Calculated properties

Im-3m Na(110) on Pmc21 InGaN2(110) [wurtzite (10-10)] by r²SCAN+rVV10 with HSE06 band edges (remark: this method failed a lab check: a barrier's change between two metals on one substrate) => electron barrier -0.21 eV, hole barrier 1.81 eV
Nb2AlC contact to Ge(001) by r²SCAN with HSE06 band edges (remark: this method failed its lab check) => electron barrier 0.50 eV, hole barrier 0.15 eV
Pm-3m NdCd(110) on P-4m2 CdZnTe2(100) [zincblende (110)] by r²SCAN+rVV10 with HSE06 band edges (remark: this method failed a lab check: a barrier's change between two metals on one substrate; 4f levels left out) => electron barrier 0.42 eV, hole barrier 1.11 eV
Tc(10-10) on top of LiTa3O8(010) by r²SCAN+rVV10 with HSE06 band edges (remark: this method failed a lab check: a barrier's change between two metals on one substrate) => electron barrier 1.24 eV, hole barrier 3.67 eV
Ti3Al(0001) on top of hexagonal Si3N4(10-10) by r²SCAN+rVV10 with HSE06 band edges (remark: this method failed a lab check: a barrier's change between two metals on one substrate) => electron barrier 2.93 eV, hole barrier 2.86 eV
monolayer ZrS2 on Au(110) by r²SCAN+rVV10 with HSE06 band edges (remark: this method failed a lab check: a barrier's change between two contacts, against spectra) => electron barrier 0.327 eV, hole barrier 1.659 eV
MoSSe monolayer (S side down) contacted by V(100) by r²SCAN+rVV10 with HSE06 band edges (remark: the sheet didn't stay whole; this method failed a lab check: a barrier's change between two contacts, against spectra) => electron barrier 1.236 eV, hole barrier 0.711 eV
Al(110) on top of BaB2Se6(001) by r²SCAN+rVV10 with HSE06 band edges (remark: this method failed a lab check: a barrier's change between two metals on one substrate) => electron barrier 1.09 eV, hole barrier 1.50 eV